Computed values

hybrid DFT (HSE06) run on Al₂BiAcO₆ (space group Imm2) finished: net moment = 0.00 μB/formula unit
r2SCAN+rVV10 run on Ta₂Si (space group I4/mcm) finished: total magnetic moment = 0.00 μB per formula unit
LDA (VWN) run on NiFeB (space group Fmmm) finished: magnetic moment per formula unit = 1.31 μB
rev-vdW-DF2 run on MnVSn2Se8 (space group P-1) (remark: not the ground state) finished: total magnetic moment = 3.75 μB per formula unit
r2SCAN-L run on MoFe2Pt3 (space group P4/mmm) (remark: other calculations of this phase find no net moment) finished: total spin moment = 6.79 μB per formula unit
DFT (r2SCAN) run on AuMg₁₁Ba (space group C2/m) finished: total spin moment = 0.00 μB/formula unit
r2SCAN+rVV10 run on InMgSc₃ (space group I4mm) finished: magnetic moment = 0.98 μB/formula unit
r2SCAN+rVV10 run on Hg(SH)Cl (space group P63mc) finished: magnetic moment per formula unit = 0.00 μB
DFT (r2SCAN) run on Rh₂YB₆ (space group Immm) finished: total magnetic moment = 0.00 μB per formula unit
hybrid DFT (HSE06) run on K₂GeO₃ (space group Cmc2₁) finished: total magnetic moment = 0.00 μB/formula unit
MS-PBEl run on MnCrO₂F₂ (space group Cmmm) (remark: another spin order may be lower) finished: magnetic moment per formula unit = 7.00 μB
r2SCAN+U run on Mo₃Fe₂NaO₁₂ (space group P1̄) finished: magnetic moment = 0.00 μB per formula unit
DFT (r2SCAN) run on ThBaF₆ (space group Pm3̄) finished: net moment per formula unit = 0.00 μB
DFT (r2SCAN) run on Y₂Sr₂O₅ (space group P3̄m1) finished: net moment per formula unit = 0.00 μB
r2SCAN+D4 run on MoTaS₄ (space group Pm) finished: magnetic moment = 0.00 μB/formula unit
DFT (r2SCAN) run on Ga₂Ni₂Sb (space group P3m1) finished: magnetic moment = 0.00 μB per formula unit